First-principles data

GGA-PBEsol gives Ga₂In₂SbN₅ (R3m, No. 160) a unit cell volume (hexagonal axes, Z = 3) of 425.9 Å³ and a volume per atom of 14.20 Å³.
PET-OMat-S (machine-learned potential) gives Pd₃Fe₂Mn₂ (Imm2, No. 44) a volume of the conventional unit cell of 189.5 Å³, a number of atoms in the cell of 14 and a volume per atom of 13.53 Å³.